Computed values

When the barium titanium oxide BaTi3O6 (P4/mmm, No. 123) is calculated with MACE-MPA-0 (machine-learned potential), the cell volume (Z = 1) is 123.2 Å³.